Calculated properties

Hf2W3 [R-3m] by r2SCAN → density 17.10 g/cm³, mean distance to the nearest neighbour 2.778 Å, lattice constant a 4.651 Å, lattice constant c 14.12 Å, mean distance from the Hf site to its 8 nearest neighbours 2.853 Å